We ran HSE06 on L12 Ni₃Ge (Pm3̄m) and found that its cell volume V is 43.96 Å³ and its number of formula units Z is 1.

We ran MACE-MPA-0 (machine-learned potential) on Mg₂GeS₄ (I4̄2m) and found that its cell volume V (Z = 2) is 344.0 Å³.

We ran WC on NaAg₂SbS₄ (I4̄2m) and found that its cell volume V is 400.9 Å³ and its number of atoms in the cell is 16.

We ran PBE on Ba2CaMoO6 (Fm-3m) and found that its cell volume V (Z = 4) is 603.2 Å³.

We ran LDA on KO (P63/mmc) and found that its cell volume V is 129.3 Å³ and its number of atoms in the cell is 8.

We ran PBEsol on TiNi (Immm) and found that its cell volume V (12 atoms) is 160.3 Å³.

When KHP₂O₆ (R32) is calculated with PBE+D3(BJ), the cell volume V (hexagonal axes) is 242.9 Å³, the number of atoms in the cell is 30 and the volume per atom is 8.098 Å³.

We ran Stillinger-Weber (force field) on Zn₆S₂Te₃Se (P1) and found that its cell volume V (Z = 1) is 295.6 Å³.

When LiAg2 (P-3m1) is calculated with optB86b-vdW, the cell volume V is 49.11 Å³ and the number of formula units Z is 1.

When Ca2Cr5O10 (C2/m) is calculated with r2SCAN+U, the cell volume V is 404.3 Å³ and the number of formula units Z is 2.

We ran r2SCAN on Np₂H₂SeS (P3̄m1) and found that its cell volume V (Z = 1) is 103.9 Å³.

When Cu₃SnSb (P2₁/m) is calculated with HSE06, the cell volume V is 173.1 Å³ and the number of atoms in the cell is 10.

We ran MS-PBEl on NbS (Fm3̄m) and found that its cell volume V (Z = 4) is 127.4 Å³.

We ran LDA on Ca₃Pb (Pm3̄m) and found that its cell volume V (4 atoms) is 117.4 Å³.

When CSi₅ (C222) is calculated with Tersoff (force field), the cell volume V is 383.9 Å³, the number of formula units Z is 4 and the volume per atom is 16.00 Å³.

When Pb₂₇Ti₂MoO₃₃ (P1) is calculated with r2SCAN+rVV10, the cell volume V is 1142 Å³ and the number of atoms in the cell is 63.

We ran r2SCAN on NaCaBi (Pnma) and found that its cell volume V (12 atoms) is 396.6 Å³.

When Fe₂Sb₃ (R3̄c) is calculated with PBEsol, the cell volume V (hexagonal axes, 30 atoms) is 562.4 Å³.

When HgIn₄Te₃ (P2/c) is calculated with r2SCAN+rVV10, the cell volume V is 467.8 Å³ and the number of atoms in the cell is 16.

We ran WC on InTe₂ (C2/m) and found that its cell volume V is 367.2 Å³, its number of atoms in the cell is 12 and its volume per atom is 30.60 Å³.

We ran PET-MAD-S 1.6 (machine-learned potential) on ZnCdAs₂P₂ (P1) and found that its cell volume V is 131.9 Å³, its number of formula units Z is 1 and its volume per atom is 21.98 Å³.

We ran SevenNet-l3i5 (machine-learned potential) on Nb₆MoW (Cmmm) and found that its cell volume V is 284.7 Å³ and its number of formula units Z is 2.

We ran PET-OMat-S (machine-learned potential) on NaO (P6̄2m) and found that its cell volume V is 154.0 Å³ and its number of atoms in the cell is 12.

We ran r2SCAN on Na₂Li₆PtO₆ (R3̄) and found that its cell volume V (hexagonal axes) is 408.6 Å³ and its number of formula units Z is 3.